r2SCAN+rVV10 gives PS2Se2Y (P-1) a m*_DOS,h of 2.2 m0, an effective density of states at the valence band edge at 300 K of 8.4e+19 per cm³ and an energy offset between the first and second valence bands of 0.00 eV.
r2SCAN+rVV10 gives H3KS (Pmc21) a m*_DOS,h of 2.9 m0, an effective density of states at the valence band edge at 300 K of 1.3e+20 per cm³ and an energy offset between the first and second valence bands of 0.21 eV.